Computed values

Compound  Space group  Theory  Result
cubic BaAg₇F₁₂  Im3̄  r2SCAN meta-GGA  mean Bader charge on silver atoms 0.99 e; mean Bader charge on barium atoms 1.74 e; mean Bader charge on fluorine atoms -0.72 e
tetragonal Ni₂IrPd  P4/mmm  r2SCAN meta-GGA  mean Bader charge on nickel atoms 0.30 e; mean Bader charge on iridium atoms -0.32 e; mean Bader charge on palladium atoms -0.28 e
La2GaSn  Amm2  r2SCAN meta-GGA  mean Bader charge on lanthanum atoms 1.29 e; mean Bader charge on gallium atoms -1.17 e; mean Bader charge on tin atoms -1.41 e
tetragonal CaPt₂In₇  I4/mmm  r2SCAN meta-GGA  mean Bader charge on calcium atoms 1.30 e; mean Bader charge on platinum atoms -1.29 e; mean Bader charge on indium atoms 0.18 e